Computed values

crystal, symmetry, system, measured, theory, remark, result
tetragonal Y₂HfAs₃, I4/mmm, -, -, r2SCAN, -, volume per atom 22.7 A^3/atom
monoclinic BaIn₂O₄, P2₁/c, conduction electrons, -, r2SCAN with spin–orbit coupling, -, maximum PF/τ at room temperature 2.2 ×10¹⁰ W/(m K² s); maximum PF/τ at 600 K 6.1 ×10¹⁰ W/(m K² s); maximum PF/τ at 900 K 11 ×10¹⁰ W/(m K² s)
NiAs-type BaO, P6₃/mmc, -, "BaO (halite, Fm-3m): density 6.09 g/cm³ (calculated from molar volume)", HSE06, -, a-axis lattice constant 3.781 Å; c-axis lattice parameter 6.594 Å; D_calc 6.238 g/cm^3; mean nearest-neighbour distance 2.735 Å
MgHfRhIr, F-43m, -, -, r2SCAN, "metallic, and in good metals electrons carry most of the heat", electronic heat conductivity λe at room temperature by the Wiedemann–Franz–Lorenz law 80 W/m·K; bulk/shear modulus ratio 2.05; speed of longitudinal sound waves 4.87 km s⁻¹; transverse sound velocity 2.65 km s⁻¹; average elastic wave velocity vm 2.95 km s⁻¹; Debye characteristic temperature 350 K; minimum lattice thermal conductivity κ_min 0.89 W/m·K